1. 2D heterostructure In2Se3-tet/GaS: HSE06 with r2SCAN's spin-orbit shift computed Eg(GaS) 3.30 eV, computed Eg(In₂Se₃-tet) 1.50 eV